formula; space group; case; functional; result; measured
InPO4·H2O; P-1, No. 2; -; r2SCAN; "occupation n_5s per In atom 0.5; occupied In 5s band centre relative to the VBM -6.15 eV; occupation n_5p per In atom 0.7; occupied In 5p band centre relative to the VBM -4.38 eV; occupation n_1s per H atom 0.4; occupied H 1s band centre relative to the VBM -6.89 eV"; -
YAM (Al2Y4O9); -; n-type conduction; r²SCAN+SOC; "S (300 K, doping 1e+18 cm⁻³) -404 uV/K; S (300 K, doping 1e+19 cm⁻³) -213 uV/K; S (300 K, doping 1e+20 cm⁻³) -71 uV/K"; -
Bi2O3; P-421c, No. 114; -; G0W0 with spin-orbit coupling; calculated band gap Eg 2.75 eV; band gap = 2.58 eV (β, indirect)
NbRhO4; I41md, No. 109; -; r²SCAN+SOC; electronic band gap at the r2SCAN+SOC level 1.21 eV; -